DFT results

According to r2SCAN, calcium titanium antimonide (CaTiSb2) (R3m) has a lowest q = 0 optical phonon frequency ν_opt (minus sign if imaginary) of 110.8 cm^-1.
At the LDA level, cesium barium phosphide (CsBaP) (F-43m) shows a lowest q = 0 optical phonon frequency ν_opt (minus sign if imaginary) of 69.15 cm^-1.
According to PBEsol, the Nb-Co compound Nb3Co (Fm-3m) has a lowest q = 0 optical phonon frequency ν_opt (minus sign if imaginary) of 180.7 cm^-1.
At the PBEsol level, calcium molybdenum oxide (CaMo2O4) (I4_1/amd) (uniaxial [100] strain of +1.2%) shows a lowest q = 0 optical phonon frequency ν_opt (minus sign if imaginary) of -326.7 cm^-1.
At the HSE06 level, sodium silver indium chloride (NaAg2InCl6) (R3) shows a lowest q = 0 optical phonon frequency ν_opt (minus sign if imaginary) of 32.88 cm^-1.
At the N12 level, zirconium aluminum carbide (Zr3AlC) (Pm-3m) shows a lowest q = 0 optical phonon frequency ν_opt (minus sign if imaginary) of 201.0 cm^-1.
At the r2SCAN level, Ga3NO3 (R-3m) shows a lowest q = 0 optical phonon frequency ν_opt (minus sign if imaginary) of 82.48 cm^-1, an orientation-averaged phonon thermal conductivity at room temperature of 16.56 W/mK, a 300 K lattice thermal conductivity (LTC) transverse to the c axis of 16.20 W/mK, a c-axis κ_lat at room temperature of 17.27 W/mK and an isotropic average of the lattice thermal conductivity tensor at room temperature in the absence of isotopic disorder of 16.72 W/mK.
At the PET-OMat-S (machine-learned potential) level, calcium palladium boride (CaPd3B) (P4mm) ([001], [110] shear strain component = +1.5%) shows a lowest q = 0 optical phonon frequency ν_opt (minus sign if imaginary) of 104.6 cm^-1.
At the PET-OMat-S (machine-learned potential) level, CaCuIn5 (P4/mmm) shows a lowest q = 0 optical phonon frequency ν_opt (minus sign if imaginary) of 48.38 cm^-1.
At the PBEsol level, the Ir-Cu compound IrCu (I4_1/amd) shows a lowest q = 0 optical phonon frequency ν_opt (minus sign if imaginary) of 132.4 cm^-1, a 300 K lattice-scattering resistivity in the basal plane of 16.43 μΩ-cm, a phonon-limited resistivity along the c axis at room temperature of 22.05 μΩ-cm, an e-ph coupling constant of 0.346 and an electron mean free path at room temperature of 5.304 nm.
According to PBEsol, strontium tantalum niobium oxide (Sr2TaNbO7) (Cm) ((001) in-plane biaxial strain of -4.5%) has a lowest q = 0 optical phonon frequency ν_opt (minus sign if imaginary) of 48.85 cm^-1, an ε∞ (isotropic average) of 3.454 and an isotropically averaged refractive index n(λ → ∞) of 1.858.
At the PBEsol level, Nb2Mo2CN3 (P2/m) shows a lowest q = 0 optical phonon frequency ν_opt (minus sign if imaginary) of 178.0 cm^-1, an e-ph coupling constant of 0.228 and an electron mean free path at room temperature of 11.03 nm.
At the SevenNet-l3i5 (machine-learned potential) level, tin tantalum niobium oxide (SnTaNbO6) (Cm) shows a lowest q = 0 optical phonon frequency ν_opt (minus sign if imaginary) of -73.30 cm^-1.
At the HSE06 level, rock-salt ZrN (Fm-3m) (-2.4% biaxial strain in the (111) plane, other dimensions held) shows a lowest q = 0 optical phonon frequency ν_opt (minus sign if imaginary) of 552.9 cm^-1.
According to PET-OMat-S (machine-learned potential), Cd3Sn3S4Se2 (P3m1) (on the lattice of Pb3Sn3S4Se2) (remark: doubtful: the cells may differ in a second way, such as a distortion that only some of them made, so their differences needn't come from the stated change) has a lowest q = 0 optical phonon frequency ν_opt (minus sign if imaginary) of -44.10 cm^-1.
At the MACE-MPA-0 (machine-learned potential) level, gadolinium tin oxide (GdSnO) (P4/nmm) shows a lowest q = 0 optical phonon frequency ν_opt (minus sign if imaginary) of 36.61 cm^-1.